When the (100) surface of LaRhSiN in P4/nmm (5.9 Å film) is calculated with PBEsol, the near-Fermi-level density of states (DOS, window half-width ≈ 0.2 eV) is 0.631 states/eV per atom. When TaCr2Mn in F-43m is calculated with PBEsol, the near-Fermi-level density of states (DOS, window half-width ≈ 0.2 eV) is 0.675 states/eV per atom and the average Fermi velocity is 2.419 10⁵ m/s. When Zr5Ge in P-62m is calculated with HSE06, the near-Fermi-level density of states (DOS, window half-width ≈ 0.2 eV) is 0.709 states/eV per atom. We ran r²SCAN on Ti3NbC2N2 in R-3m (at 3 GPa) and found that its near-Fermi-level density of states (DOS, window half-width ≈ 0.2 eV) is 0.361 states/eV per atom. When Pd5AuP in P4/mmm is calculated with WC, the near-Fermi-level density of states (DOS, window half-width ≈ 0.2 eV) is 0.478 states/eV per atom. When ZrTa2WC4 in R3m is calculated with OFR2, the near-Fermi-level density of states (DOS, window half-width ≈ 0.2 eV) is 0.317 states/eV per atom. We ran WC on PtCu in P213 and found that its near-Fermi-level density of states (DOS, window half-width ≈ 0.2 eV) is 0.783 states/eV per atom. When Nb2MoCo (110) in Fm-3m (6.6 Å film) is calculated with PBEsol, the near-Fermi-level density of states (DOS, window half-width ≈ 0.2 eV) is 1.150 states/eV per atom, the degree of spin polarisation around EF is -1.23 % and the maximum local spin moment is 1.133 Bohr magnetons. We ran LDA on Ti2Co3NiSiGe3 in P1 (-1% uniaxial strain along [100]) and found that its near-Fermi-level density of states (DOS, window half-width ≈ 0.2 eV) is 0.774 states/eV per atom. When InLa2 in I4/mmm is calculated with HSE06, the near-Fermi-level density of states (DOS, window half-width ≈ 0.2 eV) is 0.856 states/eV per atom and the average Fermi velocity is 4.266 10⁵ m/s. When ZrMn2 in Fd-3m is calculated with HSE06, the near-Fermi-level density of states (DOS, window half-width ≈ 0.2 eV) is 0.233 states/eV per atom, the degree of spin polarisation around EF is -14.14 % and the maximum local spin moment is 3.442 Bohr magnetons. When Sn2Te in P63/mmc is calculated with PBEsol (remark: doubtful), the near-Fermi-level density of states (DOS, window half-width ≈ 0.2 eV) is 0.550 states/eV per atom. When HfTaNbN3 in P3m1 (on the lattice of VTaNbN3) is calculated with LDA, the near-Fermi-level density of states (DOS, window half-width ≈ 0.2 eV) is 0.351 states/eV per atom. We ran SOGGA11 on CuAuSn in R-3m and found that its near-Fermi-level density of states (DOS, window half-width ≈ 0.2 eV) is 0.371 states/eV per atom. When TiNbWCu in Pmmm is calculated with PBEsol, the near-Fermi-level density of states (DOS, window half-width ≈ 0.2 eV) is 0.842 states/eV per atom, the average Fermi velocity is 3.761 10⁵ m/s, the shear modulus (VRH average) is 70.77 GPa, the isotropic Young's modulus in the Voigt–Reuss–Hill (VRH) scheme is 189.3 GPa, the direction-averaged ωp is 5.228 eV and the directionally averaged resistivity–mean free path product is 8.207 10⁻¹⁶ Ω m². When TlKIn2O2 in Cm (at 8 GPa) is calculated with PBEsol, the near-Fermi-level density of states (DOS, window half-width ≈ 0.2 eV) is 0.131 states/eV per atom.